Calculated properties

Q: What does TASK give for Fe2BiSbO8 (Immm)?
A: The magnetic moment is 0.00 μB/formula unit.

Task: estimate the r²SCAN+rVV10 result for HfCoNiGa intermetallic (F-43m, no. 216).
Answer: magnetic moment 1.98 μB/formula unit

Q: What does r2SCAN meta-GGA give for B8Hf3KO2Sc2 (P-3m1, no. 164)?
A: The magnetic moment is 0.00 μB/formula unit.

Task: estimate the DFT-LDA result for NaMnP (P4/nmm) (remark: other calculations of this phase find no net moment).
Answer: magnetic moment 1.53 μB/formula unit

Q: What does WC give for ErTiSi (erbium titanium silicide) (P4/nmm, no. 129)?
A: The magnetic moment is 2.73 μB/formula unit.

Q: What does r2SCAN meta-GGA give for Co3NiAlSi3 (cobalt nickel aluminum silicide) (P2_1, no. 4)?
A: The magnetic moment is 0.00 μB/formula unit.

Q: What does DFT-LDA give for MnPd5Si (manganese palladium silicide) (P4/mmm, no. 123) (remark: other calculations of this phase find no net moment)?
A: The magnetic moment is 3.90 μB/formula unit.

Q: What does r2SCAN meta-GGA give for VCoPt6 intermetallic (P4/mmm, no. 123)?
A: The magnetic moment is 0.00 μB/formula unit.

Q: What does r2SCAN meta-GGA give for CaBe2Ge2-type Pd2Sb2Sr?
A: The magnetic moment is 0.00 μB/formula unit.

Q: What does r2SCAN meta-GGA give for Sr3Pt4As4 (Immm)?
A: The magnetic moment is 0.00 μB/formula unit.

Task: estimate the r2SCAN meta-GGA result for AsGeScTe4 (Pnma, no. 62).
Answer: magnetic moment 0.00 μB/formula unit

Q: What does r²SCAN+rVV10 give for Y3ZrO6 (yttrium zirconium oxide) (R-3, no. 148)?
A: The magnetic moment is 0.00 μB/formula unit.

Q: What does DFT-LDA give for WVO4 (tungsten vanadium oxide) (Cmmm, no. 65)?
A: The magnetic moment is 1.60 μB/formula unit.

Q: What does r²SCAN+U+rVV10 give for KTl2MoCl6 (R-3m)?
A: The magnetic moment is 0.00 μB/formula unit.

Q: What does DFT (PBE) give for CoHg5O6 (cobalt mercury oxide) (P3m1, no. 156) (remark: another spin order may be lower)?
A: The magnetic moment is 3.25 μB/formula unit.

Q: What does r2SCAN meta-GGA give for CGe2V4 (Pbam, no. 55)?
A: The magnetic moment is 0.00 μB/formula unit.

Q: What does r2SCAN meta-GGA give for Pd2MnO4 (I41/amd)?
A: The magnetic moment is 3.00 μB/formula unit.

Q: What does r²SCAN+rVV10 give for CCa2F2N2 (P-3m1, no. 164)?
A: The magnetic moment is 0.00 μB/formula unit.

Q: What does r2SCAN meta-GGA give for Fe2BeB2 (iron beryllium boride) (P4/mbm, no. 127)?
A: The magnetic moment is 0.00 μB/formula unit.

Q: What does DFT-LDA give for rutile O2V (P4_2/mnm, no. 136)?
A: The magnetic moment is 0.58 μB/formula unit.

Q: What does r²SCAN+rVV10 give for PS6SbSn2 (Cmc2_1, no. 36)?
A: The magnetic moment is 0.00 μB/formula unit.

Task: estimate the r²SCAN+rVV10 result for SSb2Tl2 (R-3m, no. 166).
Answer: magnetic moment 0.00 μB/formula unit

Q: What does r²SCAN+D4 give for ClSV (C2/m, no. 12)?
A: The magnetic moment is 2.00 μB/formula unit.

Q: What does r2SCAN meta-GGA give for Ti2WOs intermetallic (Fm-3m, no. 225)?
A: The magnetic moment is 0.00 μB/formula unit.